First-principles data

* CaRhBi2 (P4/nmm): r2SCAN meta-GGA (remark: the magnetic order is undecided) magnetic moment 0.38 μB/formula unit
* Ti2Ir6B (Fm-3m): r2SCAN meta-GGA total magnetic moment per formula unit 0.00 μB
* Ca2MnN3 (P-1): BEEF-vdW magnetic moment 0.00 μB/formula unit
* K2FeO(PO4) (P21): r2SCAN+U magnetic moment per formula unit 0.00 μB
* Tl5CoF8 (R-3m): r2SCAN meta-GGA total spin moment per formula unit 0.00 μB
* Cr2InTaO6 (R3): HSE06 hybrid DFT (remark: another spin order may be lower) total magnetic moment 2.0 μB per formula unit
* Hf2NbIn (Cmcm): r2SCAN+rVV10 net magnetic moment per formula unit 0.00 μB
* FeSbO2F2 (C2/c): r2SCAN+U total spin moment per formula unit 0.00 μB
* B37N35 (P3m1): r2SCAN meta-GGA magnetic moment per formula unit 0.00 μB
* wurtzite gallium phosphide (P63mc): HSE06 hybrid DFT total magnetic moment 0.00 μB/formula unit
* La2CoRuO6 (P21/c): r2SCAN+U net moment 0.00 μB per formula unit
* Au2GaAl3 (Pn-3m): r2SCAN meta-GGA total magnetic moment per formula unit 0.00 μB
* AgCdMo2F16 (P-1): r2SCAN+U net moment per formula unit 0.00 μB
* CuMgRhO4 (Imma): r2SCAN meta-GGA net magnetic moment per formula unit 2.00 μB
* NaGdBi (I4/mmm): r2SCAN+rVV10 (remark: the magnetic order is undecided) net moment 7.9 μB/formula unit
* TiTaO4 (Cmmm): DFT (PBEsol) magnetic moment per formula unit 0.58 μB
* Ta2Fe3Si (P63/mmc): r2SCAN meta-GGA total magnetic moment 0.00 μB/formula unit
* Cu2CrCl6 (R3): r2SCAN+D3(BJ) (remark: doubtful; another spin order may be lower) total spin moment 4.00 μB per formula unit
* cesium lead fluoride (Pna21): r2SCAN meta-GGA total spin moment 0.00 μB/formula unit
* Fr2TiF6 (R-3m): HSE06 hybrid DFT magnetic moment 0.00 μB/formula unit
* RbBaTiTaO6 (P63/mmc): r2SCAN meta-GGA net moment 0.00 μB/formula unit
* Ag3ScGeO5 (P2/c): r2SCAN meta-GGA magnetic moment per formula unit 0.00 μB
* CuCo3S4 (I-42m): r2SCAN meta-GGA total magnetic moment 2.0 μB per formula unit
* MnPt4 (I4/m): PBEsol+SOC (remark: other calculations of this phase find no net moment) total magnetic moment per formula unit 4.20 μB